Computed values

[DFT (r2SCAN)] Y₃Mg₃PdPt₂ (space group No. 189): Im ε_inter at ħω = 0.5 eV = 89, Im ε_inter at ħω = 0.75 eV = 61, Im ε_inter at ħω = 1 eV = 39, Im ε_inter at ħω = 1.25 eV = 22, Im ε_inter at ħω = 1.5 eV = 15, Im ε_inter at ħω = 2 eV = 16
[DFT (r2SCAN)] La₃NiPd (space group No. 11): Im ε_inter at ħω = 3 eV = 10, Im ε_inter at ħω = 5 eV = 5.8
[DFT (r2SCAN)] Mg₂Ag₂Zn₁₅ (space group No. 166): Im ε_inter at ħω = 3 eV = 11, Im ε_inter at ħω = 5 eV = 2.4
[DFT (r2SCAN)] Ag₅AuZn₆ (space group No. 71): Im ε_inter at ħω = 0.5 eV = 39, Im ε_inter at ħω = 0.75 eV = 10, Im ε_inter at ħω = 1 eV = 4.3, Im ε_inter at ħω = 1.25 eV = 2.3, Im ε_inter at ħω = 1.5 eV = 1.4, Im ε_inter at ħω = 2 eV = 5.0
[DFT (r2SCAN)] ordered Ba₀.₅Sr₀.₅Al₂ (space group No. 44): Im ε_inter at ħω = 3 eV = 18, Im ε_inter at ħω = 5 eV = 3.5
[DFT (r2SCAN)] TiFeAs (space group No. 129): Im ε_inter at ħω = 3 eV = 11, Im ε_inter at ħω = 5 eV = 8.0
[DFT (r2SCAN)] Ti₂Ni₂Ga (space group No. 136): Im ε_inter at ħω = 3 eV = 16, Im ε_inter at ħω = 5 eV = 9.9
[r2SCAN+rVV10] Sr₄Bi₃ (space group No. 220): Im ε_inter at ħω = 0.5 eV = 39, Im ε_inter at ħω = 0.75 eV = 6.6, Im ε_inter at ħω = 1 eV = 6.4, Im ε_inter at ħω = 1.25 eV = 5.4, Im ε_inter at ħω = 1.5 eV = 2.0, Im ε_inter at ħω = 2 eV = 0.43
[DFT (r2SCAN)] La₂MgSn (space group No. 225): Im ε_inter at ħω = 3 eV = 12, Im ε_inter at ħω = 5 eV = 6.5
[DFT (r2SCAN)] Rh₃Zn₂Ge₂ (space group No. 166): Im ε_inter at ħω = 3 eV = 11, Im ε_inter at ħω = 5 eV = 8.2
[DFT (r2SCAN)] TiNbCr4 (space group F-43m): Im ε_inter at ħω = 0.5 eV = 18, Im ε_inter at ħω = 0.75 eV = 25, Im ε_inter at ħω = 1 eV = 32, Im ε_inter at ħω = 1.25 eV = 39, Im ε_inter at ħω = 1.5 eV = 42, Im ε_inter at ħω = 2 eV = 51
[DFT (r2SCAN)] RuIrGaSi (space group F-43m): Im ε_inter at ħω = 0.5 eV = 44, Im ε_inter at ħω = 0.75 eV = 24, Im ε_inter at ħω = 1 eV = 23, Im ε_inter at ħω = 1.25 eV = 21, Im ε_inter at ħω = 1.5 eV = 18, Im ε_inter at ħω = 2 eV = 14
[DFT (r2SCAN)] MgTi4Ru5 (space group P4/mmm): Im ε_inter at ħω = 0.5 eV = 35, Im ε_inter at ħω = 0.75 eV = 16, Im ε_inter at ħω = 1 eV = 10, Im ε_inter at ħω = 1.25 eV = 11, Im ε_inter at ħω = 1.5 eV = 19, Im ε_inter at ħω = 2 eV = 30
[DFT (r2SCAN)] Cu2PSe3 (space group Imm2): Im ε_inter at ħω = 3 eV = 9.0, Im ε_inter at ħω = 5 eV = 5.3
[DFT (r2SCAN)] CaSc (space group No. 129): Im ε_inter at ħω = 0.5 eV = 45, Im ε_inter at ħω = 0.75 eV = 43, Im ε_inter at ħω = 1 eV = 35, Im ε_inter at ħω = 1.25 eV = 29, Im ε_inter at ħω = 1.5 eV = 21, Im ε_inter at ħω = 2 eV = 10
[DFT (r2SCAN)] KAuIn₃ (space group No. 107): Im ε_inter at ħω = 0.5 eV = 25, Im ε_inter at ħω = 0.75 eV = 18, Im ε_inter at ħω = 1 eV = 25, Im ε_inter at ħω = 1.25 eV = 30, Im ε_inter at ħω = 1.5 eV = 28, Im ε_inter at ħω = 2 eV = 13
[DFT (r2SCAN)] Sr₂Ca₂Mg₃ (space group No. 65): Im ε_inter at ħω = 3 eV = 4.8, Im ε_inter at ħω = 5 eV = 1.9
[DFT (r2SCAN)] IrPdB (space group No. 43): Im ε_inter at ħω = 3 eV = 12, Im ε_inter at ħω = 5 eV = 8.8
[DFT (r2SCAN)] MgZrRh (space group P4/nmm): Im ε_inter at ħω = 3 eV = 17, Im ε_inter at ħω = 5 eV = 8.2
[DFT (r2SCAN)] HfRhPdCu (space group No. 47): Im ε_inter at ħω = 0.5 eV = 5.1, Im ε_inter at ħω = 0.75 eV = 7.5, Im ε_inter at ħω = 1 eV = 12, Im ε_inter at ħω = 1.25 eV = 16, Im ε_inter at ħω = 1.5 eV = 20, Im ε_inter at ħω = 2 eV = 34
[DFT (r2SCAN)] LaTa₄N₆ (space group No. 63): Im ε_inter at ħω = 0.5 eV = 21, Im ε_inter at ħω = 0.75 eV = 14, Im ε_inter at ħω = 1 eV = 13, Im ε_inter at ħω = 1.25 eV = 16, Im ε_inter at ħω = 1.5 eV = 28, Im ε_inter at ħω = 2 eV = 19
[DFT (r2SCAN)] Zr₂AlSi₂ (space group No. 71): Im ε_inter at ħω = 0.5 eV = 47, Im ε_inter at ħω = 0.75 eV = 32, Im ε_inter at ħω = 1 eV = 25, Im ε_inter at ħω = 1.25 eV = 23, Im ε_inter at ħω = 1.5 eV = 21, Im ε_inter at ħω = 2 eV = 22
[r2SCAN+rVV10] SrSn2Se4 (space group Cmcm): Im ε_inter at ħω = 0.5 eV = 22, Im ε_inter at ħω = 0.75 eV = 14, Im ε_inter at ħω = 1 eV = 7.7, Im ε_inter at ħω = 1.25 eV = 3.5, Im ε_inter at ħω = 1.5 eV = 2.9, Im ε_inter at ħω = 2 eV = 5.4
[DFT (r2SCAN)] La2Rh4Ge3Bi (space group P-4m2): Im ε_inter at ħω = 0.5 eV = 48, Im ε_inter at ħω = 0.75 eV = 35, Im ε_inter at ħω = 1 eV = 36, Im ε_inter at ħω = 1.25 eV = 36, Im ε_inter at ħω = 1.5 eV = 22, Im ε_inter at ħω = 2 eV = 13
[r2SCAN+rVV10] Sr₄Bi₂Sb (space group No. 122): Im ε_inter at ħω = 0.5 eV = 37, Im ε_inter at ħω = 0.75 eV = 7.2, Im ε_inter at ħω = 1 eV = 6.8, Im ε_inter at ħω = 1.25 eV = 4.4, Im ε_inter at ħω = 1.5 eV = 1.6, Im ε_inter at ħω = 2 eV = 0.31
[DFT (r2SCAN)] Ni2Zn2Al (space group Imma): Im ε_inter at ħω = 3 eV = 8.9, Im ε_inter at ħω = 5 eV = 8.2
[DFT (r2SCAN)] ZrTiCSb (space group P-3m1): Im ε_inter at ħω = 3 eV = 13, Im ε_inter at ħω = 5 eV = 11
[DFT (r2SCAN)] ScCo₄P₂ (space group No. 136): Im ε_inter at ħω = 0.5 eV = 51, Im ε_inter at ħω = 0.75 eV = 47, Im ε_inter at ħω = 1 eV = 43, Im ε_inter at ħω = 1.25 eV = 43, Im ε_inter at ħω = 1.5 eV = 32, Im ε_inter at ħω = 2 eV = 20
[r2SCAN+rVV10] Ba₂Au₂BiSb (space group No. 187): Im ε_inter at ħω = 3 eV = 9.2, Im ε_inter at ħω = 5 eV = 6.7
[DFT (r2SCAN)] Mg4NiPt5 (space group P4/mmm): Im ε_inter at ħω = 0.5 eV = 50, Im ε_inter at ħω = 0.75 eV = 26, Im ε_inter at ħω = 1 eV = 24, Im ε_inter at ħω = 1.25 eV = 27, Im ε_inter at ħω = 1.5 eV = 25, Im ε_inter at ħω = 2 eV = 18
[DFT (r2SCAN)] MgCoB (space group No. 129): Im ε_inter at ħω = 0.5 eV = 15, Im ε_inter at ħω = 0.75 eV = 17, Im ε_inter at ħω = 1 eV = 22, Im ε_inter at ħω = 1.25 eV = 56, Im ε_inter at ħω = 1.5 eV = 28, Im ε_inter at ħω = 2 eV = 17
[DFT (r2SCAN)] ZrPd₉Sn₂ (space group No. 123): Im ε_inter at ħω = 0.5 eV = 28, Im ε_inter at ħω = 0.75 eV = 40, Im ε_inter at ħω = 1 eV = 43, Im ε_inter at ħω = 1.25 eV = 37, Im ε_inter at ħω = 1.5 eV = 46, Im ε_inter at ħω = 2 eV = 31